Calculated properties

manganese tetraboride [Immm] by r2SCAN → percentage lattice strain Δa/a at 1% volume dilatation 0.39, percent change in lattice parameter b per 1% change in volume 0.39, relative change in cell parameter c (%) for a relative volume change of 1% 0.22